DFT-HSE06 run on barium nickel technetium oxide (Ba2NiTcO6) in No. 166 finished: largest sphere-integrated Ni moment magnitude = 1.70 μB, largest sphere-integrated Tc moment magnitude = 0.58 μB